First-principles data

Formula  Space group  Case  Theory  Remark  Result
Y₁₁Ni₄Ge₆  C2/m, No. 12  -  r²SCAN  -  states at the Fermi level 0.58 per eV per atom
CaScZn₄  F-43m, No. 216  -  r²SCAN  -  wavelength (dip in reflectance) 430 nm; reflectance (dip in reflectance) 28 %
BiO(IO3)  Pca21  Cl on O's site, site 4a at 0.15 0.7 0.23  r²SCAN+rVV10 with HSE06 band edges  -  zero phonon line (hole capture at charge -1) 2.38 eV; relaxation energy (hole capture at charge -1) 0.95 eV; mean phonon energy (hole capture at charge -1) 43 meV; classical barrier to nonradiative capture (hole capture at charge -1) 0.54 eV; emission peak if radiative (hole capture at charge -1) 1.43 eV; emission width at 300 K (hole capture at charge -1) 0.58 eV
Ta₃Zn gate on a-Al₂O₃  -  -  r²SCAN with HSE06 band edges  a learned potential made the glass; doubtful  hole barrier 4.45 eV